When In2La4O in I4/mmm is calculated with r2SCAN, the G is 26.4 GPa, the Young's modulus E is 68.4 GPa, the transverse contraction ratio is 0.30, the calculated density is 6.27 g/cm³, the bulk modulus −V(∂P/∂V) is 55.3 GPa and the universal anisotropy is 0.54.
When SnZrTe in I4/mmm is calculated with r2SCAN, the partial DOS of Zr 4d states at EF per eV and Zr atom is 1.09, the partial DOS of Sn 5s states at EF per eV and Sn atom is 0.032, the partial DOS of Sn 5p states at EF per eV and Sn atom is 0.17, the partial DOS of Te 5s states at EF per eV and Te atom is 0.013 and the partial DOS of Te 5p states at EF per eV and Te atom is 0.059.
We ran r2SCAN on Li2VMo3N6 in P63/mcm and found that its mean atomic volume is 9.1 Å³/atom.
We ran LDA on a (001)-oriented surface of FeTlBr3 in Pnma (15.1 Å film) (remark: doubtful: it includes the strain energy of another functional's geometry) and found that its surface formation energy is 0.23 J m⁻².